Calculated properties

Within r²SCAN-L, GaAl₃N₄ (Amm2, No. 38) (+2% [100] uniaxial strain, lateral dimensions fixed) is found to have a strain-induced change in total energy of 5.036 meV/atom and a σ_uniaxial (tensile > 0) of 7.836 GPa.
Within r²SCAN+SOC, CoPd₂ (I4/mmm, No. 139) is found to have a spin-only magnetisation of 0.78 T.
C6H14Se5 (C2) (at 3 GPa) was studied in MS-B86bl (remark: doubtful), where its hole effective mass mh* harmonically averaged over directions equals 1.377 m₀.
Within r²SCAN+U, manganese orthotitanate (P4₃22, No. 95) is found to have a B/G ratio of 2.83, a speed of longitudinal sound waves of 7.13 km/s, a S-wave velocity VS of 3.49 km/s, a mean sound speed of 3.92 km/s, a ΘD of 514 K and a minimum lattice contribution to the thermal conductivity of 1.5 W m⁻¹ K⁻¹.
Within HSE06 hybrid DFT, HfZrNi4B4 (Cmmm) is found to have a V/N of 10.1 Å³ per atom.
NiAlIrO₆ (P3̄1c, No. 163) was studied in r²SCAN+U, where its density of states at the Fermi level equals 0.31 per eV per atom.
Within r2SCAN meta-GGA, ZrFeSb (P6₃mc, No. 186) (remark: metallic, and in good metals electrons carry most of the heat) is found to have a B/G ratio of 1.79, a speed of longitudinal sound waves of 4.93 km/s, a S-wave velocity VS of 2.79 km/s, a mean sound speed of 3.10 km/s, a ΘD of 347 K and a minimum lattice contribution to the thermal conductivity of 0.82 W m⁻¹ K⁻¹.
PdNi₅ (P6̄2m, No. 189) was studied in r2SCAN meta-GGA, where its formation energy per atom equals 0.08 eV atom⁻¹.
Within r²SCAN+rVV10, CdI2-type magnesium iodide is found to have a per-atom electron population of the occupied I(5p) states of 5.6 and an iodine 5p band centre (filled states only, valence band top at zero) of -1.54 eV.
Within r²SCAN+U, a cobalt fluoride(110) slab (P4₂/mnm, No. 136) (terminated by F over Co₂F₂, from the bulk band edges) is found to have a surface ionization energy of 7.56 eV.
AlZrMoS₅ (R3̄m, No. 166) was studied in r²SCAN+rVV10, where its formation energy per atom equals -1.32 eV atom⁻¹.
Within r2SCAN meta-GGA, C diffusing interstitially in yttrium oxyfluoride (R3̄m, No. 166) (rhombohedral, 4+ charge state) (remark: In r2SCAN a form with the displaced host atom further from the guest, or the host further rearranged, lies up to 0.2 eV below the lowest compact form; In r2SCAN the search met a form with two or more host atoms on other elements' sites, 1.8 eV under the path's top) is found to have a migration barrier within the (0 0 1) plane of 1.39 eV.
HgOsO₄ (C2/c, No. 15) was studied in r²SCAN+rVV10, where its average net Bader charge per Hg atom equals 0.34 e, its average net Bader charge per Os atom equals 2.75 e and its average net Bader charge per O atom equals -0.77 e.
Within r²SCAN+U, ferrous oxide (C2/m, No. 12) is found to have a B/G ratio of 2.84, a speed of longitudinal sound waves of 6.39 km/s, a S-wave velocity VS of 3.13 km/s, a mean sound speed of 3.51 km/s, a ΘD of 479 K and a minimum lattice contribution to the thermal conductivity of 1.5 W m⁻¹ K⁻¹. When FeO (phase not stated) is measured, the Debye temperature is 360 K (calorimetric, from heat capacity near 40 K, apparently counted per formula unit rather than per atom). When FeO (rock salt, Fm-3m) is measured, the longitudinal speed of sound is 6.35 km/s (polycrystal) and the transverse speed of sound is 3.06 km/s (polycrystal).
Within r2SCAN meta-GGA, Al2CrS4 (I-4) (at 600 K) is found to have an a-axis κph within one 100 nm crystallite of 2.3 W m⁻¹ K⁻¹, a b-axis lattice thermal conductivity of a single 100 nm grain of 2.3 W m⁻¹ K⁻¹ and a lattice thermal conductivity κL of an individual 100 nm crystallite along the c axis of 2.1 W m⁻¹ K⁻¹.
N on Te's site in AgCdAlTe3 (Cm) (site 2a at 0.16 0 0.88, in the growth that favours it most) was studied in r²SCAN+rVV10 with HSE06 band edges (remark: further charges may be stable), where its E_f(q = -1, EF = E_VBM) equals 3.57 eV.